Calculated properties

r²SCAN predicts that K2BO3 [P63/mmc] has a net magnetization of 0.00 μB/atom. r²SCAN gives Gd2Pd3PtSn2 [P3m1] a Gd spin moment magnitude (with SOC) of 7.07 μB and a total spin magnetization with SOC of 14.55 μB per formula unit. r²SCAN gives Ca3Rh4Sn2 [C2/m] a Bader volume averaged over Ca sites of 14.5 Å³, a Bader volume averaged over Rh sites of 25.8 Å³ and a Bader volume averaged over Sn sites of 25.3 Å³. r2SCAN+D3(BJ) gives CuF3 [C2/m] ((001) in-plane biaxial strain of -0.8%) a softest optical mode frequency at q = 0 (negative if unstable) of 165.8 cm-1. r²SCAN gives Ti5RuRh4 [P4/mmm] an avg. Bader charge (Ti) of 1.45 e, an avg. Bader charge (Ru) of -1.45 e and an avg. Bader charge (Rh) of -1.45 e. r²SCAN predicts that Y3Rh2AuZn3 [P-62m] has a K0 of 101 GPa. r2SCAN with spin-orbit coupling gives chalcopyrite MgGeP2 a proportion of Rashba-type spin texture at the CB edge calculated with r²SCAN of 0.00 %, a proportion of conduction band edge spin polarization along one axis, r2SCAN meta-GGA of 50 %, an overall uniaxial spin fraction at the conduction band minimum in r²SCAN of 50 % and a r2SCAN VBM valley splitting of 0.000 meV. r²SCAN predicts that NbGa2Al [I-4m2] has an a-axis resistivity at room temperature of 20 uOhm cm and a resistivity parallel to c at room temperature of 25 uOhm cm.